Calculated properties

[r2SCAN] CoFeP (space group No. 189): shortest Fe–P distance = 2.14 Å, shortest Co–P distance = 2.29 Å
[r2SCAN] CaHf7O15 (space group No. 2): shortest Hf–O distance = 2.00 Å, shortest Ca–O distance = 2.28 Å
[r2SCAN] ScPtIn (space group P-62m): shortest Pt–In distance = 2.71 Å, shortest Sc–Pt distance = 2.91 Å
[r2SCAN] AcNiZn2 (space group No. 63): shortest Ni–Zn distance = 2.53 Å, shortest Ac–Ni distance = 2.85 Å
[r2SCAN] Cr6CN (space group P-1): shortest Cr–N distance = 1.93 Å, shortest Cr–C distance = 1.95 Å
[r2SCAN+rVV10] C12F6I4 (space group No. 18): shortest C–F distance = 1.33 Å, nearest-neighbour C–C distance = 1.39 Å, shortest C–I distance = 2.07 Å
[r2SCAN] B2IrTa2 (space group No. 127): nearest-neighbour B–B distance = 1.88 Å, shortest Ir–B distance = 2.30 Å, shortest Ta–B distance = 2.48 Å
[r2SCAN] AuPSc4Se2 (space group No. 10): shortest Sc–P distance = 2.65 Å, shortest Sc–Se distance = 2.72 Å, shortest Sc–Au distance = 2.73 Å
[r2SCAN+U] CuMg2O6Te (space group No. 1): shortest Te–O distance = 1.89 Å, shortest Cu–O distance = 1.95 Å, shortest Mg–O distance = 1.99 Å
[r2SCAN] Ru3SiV (space group No. 63): shortest V–Ru distance = 2.45 Å, shortest Ru–Si distance = 2.49 Å
[r2SCAN+rVV10] C17H17ClN2O (space group No. 2): shortest H–N distance = 1.02 Å, shortest C–H distance = 1.08 Å, shortest C–O distance = 1.24 Å, shortest C–N distance = 1.35 Å, nearest-neighbour C–C distance = 1.38 Å, shortest C–Cl distance = 1.74 Å
[r2SCAN+rVV10] AgBr6InRb (space group No. 5): shortest Ag–Br distance = 2.60 Å, shortest In–Br distance = 2.60 Å, shortest Rb–Br distance = 3.34 Å
[r2SCAN] AgCa2In (space group No. 225): shortest Ca–Ag distance = 3.26 Å, shortest Ca–In distance = 3.26 Å
[r2SCAN] LiBaBiS3 (space group Pnma): shortest Li–S distance = 2.43 Å, shortest Bi–S distance = 2.78 Å, shortest Ba–S distance = 3.18 Å
[r2SCAN+rVV10] Ac2K3S6Sm (space group No. 12): shortest Sm–S distance = 2.83 Å, shortest Ac–S distance = 2.97 Å, shortest K–S distance = 3.18 Å
[r2SCAN] LiAcBe2H8 (space group P-3): shortest Be–H distance = 1.41 Å, shortest Li–H distance = 1.96 Å, shortest Ac–H distance = 2.50 Å